## orthorhombic Zr3As2 (space group Pnma)
r²SCAN results
conventional cell volume: 404.2 Å³
number of atoms in the cell: 20

## cubic germanium telluride (space group Fm-3m)
LDA results
unit cell volume (8 atoms): 202.6 Å³

## tetragonal Pd7Zn (space group I4/mmm)
r²SCAN results
unit-cell volume (16 atoms): 235.2 Å³
volume per atom: 14.70 Å³

## CoV2Si2 (space group P4/mbm)
r²SCAN results
cell volume V (Z = 2): 125.4 Å³

## triclinic Na2Pd3O7 (space group P-1)
r²SCAN results
conventional cell volume: 306.5 Å³
number of atoms in the cell: 24

## monoclinic SnGe2S3 (space group Cm)
PBE results
cell volume V (Z = 2): 290.3 Å³

## tetragonal RbMgBr3 (space group P4/mbm)
r²SCAN results
volume of the unit cell (Z = 2): 301.7 Å³

## monoclinic HfTaTiVSi8 (space group Cm)
PBEsol results
unit cell volume: 344.2 Å³
number of formula units Z: 2